Computed values

Q: What does DFT (r2SCAN) give for AgSn$_{4}$ (Ccce) (remark: without LO-TO splitting)?
A: The highest zone-center phonon frequency is 136 cm-1.

Q: What does r²SCAN+U give for CsNi$_{2}$CoO$_{6}$ (P-31m)?
A: The computed band gap is 1.9 eV.